We ran DFT (r2SCAN) on YSn3S6 (No. 11) and found that its Y-site V_zz is 3.37 ×10²¹ V/m² and its EFG asymmetry (Y) is 0.43.
When MgPdPtCu (Pmmm) is calculated with DFT (r2SCAN), the plasma frequency ω_p is 6.45 eV, the r.m.s. Fermi speed is 8.12 ×10⁵ m/s, the product of electrical resistivity ρ and carrier mean free path λ is 10.3 ×10⁻¹⁶ Ω m², the lowest Drude plasma frequency is 6.12 eV, the maximum plasma energy ħω_p is 6.79 eV and the figure of merit ρλ along the optimal transport axis is 9.76 ×10⁻¹⁶ Ω m².
We ran HSE06+D3 on C4H10Cl2N10Zn (No. 15) and found that its calculated band gap E_g is 5.78 eV.
When C12H30Cl3CoN6 (No. 148) is calculated with hybrid DFT (HSE06), the calculated band gap E_g is 3.83 eV.
We ran r²SCAN+rVV10 with HSE06 band edges on a tin antisite on the zirconium site (SnZr) in Zr3Sn2Se8 (No. 12) (2a position with (x, y, z) = (0, 0, 0)) (remark: further charges may be stable) and found that its no-phonon line energy for hole trapping by the defect in charge state -2 is 0.57 eV, its reorganization energy for hole capture by the q = -2 defect is 0.29 eV, its mean energy of the phonons coupled to hole capture by a centre of charge -2 is 16 meV, its Huang–Rhys factor (lower bound) for hole capture in the -2 charge state is 18.2 and its classical hole capture barrier (q = -2) is 0.06 eV.
When BaRh3Zn2 (No. 191) ((0001) in-plane biaxial strain of -2.4%) is calculated with DFT (r2SCAN), the cell length a is 5.489 Å, the c is 4.030 Å, the density ρ is 9.110 g/cm³, the average nearest-neighbor distance is 2.664 Å, the minimum distance from Ba to its nearest neighbors is 3.169 Å and the longest Ba–neighbour distance in the first coordination sphere is 3.405 Å.
When HfWSi2C4 (P3m1) is calculated with DFT (r2SCAN), the density of states within about 0.2 eV of the Fermi energy is 0.300 states/eV per atom.
We ran r²SCAN+rVV10 on LaIn2AlS6 (No. 15) and found that its mean Bader charge on lanthanum atoms is 1.99 e, its mean Bader charge on indium atoms is 1.39 e, its mean Bader charge on aluminum atoms is 2.35 e and its mean Bader charge on sulfur atoms is -1.18 e.
We ran r²SCAN+U on FeAu3O6 (No. 12) and found that its Fe-site V_zz is 3.86 ×10²¹ V/m² and its EFG asymmetry (Fe) is 0.90.
We ran DFT (r2SCAN) on AgAlTeSe (I212121) and found that its net magnetic moment μ is 0.00 μ_B/atom.
We ran hybrid DFT (HSE06) on C14H10O2N2Br2 (No. 2) and found that its calculated band gap E_g is 2.55 eV.
When Y3SnTe2 (Immm) is calculated with r²SCAN+rVV10, the atomic volume is 29.4 Å3/atom.
We ran DFT (r2SCAN) on rubidium fluorosulfite (No. 11) and found that its shortest S–O distance is 1.47 Å, its shortest S–F distance is 1.78 Å and its shortest Rb–O distance is 2.95 Å.
When HfAu4Ga (No. 65) is calculated with DFT (r2SCAN), the interband contribution to ε_2 at 0.5 eV is 26, the interband contribution to ε_2 at 0.75 eV is 28, the interband contribution to ε_2 at 1 eV is 28, the interband contribution to ε_2 at 1.25 eV is 32, the interband contribution to ε_2 at 1.5 eV is 26 and the interband contribution to ε_2 at 2 eV is 20.
We ran r²SCAN+U+rVV10 on CrBr2Cl (No. 12) and found that its layer exfoliation energy is 12.6 meV/Å², its E_exfol/atom is 53 meV per atom, its E_exf (lower-energy stacking) is 13.0 meV/Å², its ionisation energy of the monolayer is 7.24 eV and its monolayer electron affinity is 4.88 eV.
When MnFeAl4 (P4/mmm) is calculated with DFT (r2SCAN), the plasma frequency ω_p is 2.56 eV, the r.m.s. Fermi speed is 3.94 ×10⁵ m/s, the product of electrical resistivity ρ and carrier mean free path λ is 32.1 ×10⁻¹⁶ Ω m², the lowest Drude plasma frequency is 0.50 eV, the maximum plasma energy ħω_p is 3.12 eV and the figure of merit ρλ along the optimal transport axis is 21.8 ×10⁻¹⁶ Ω m².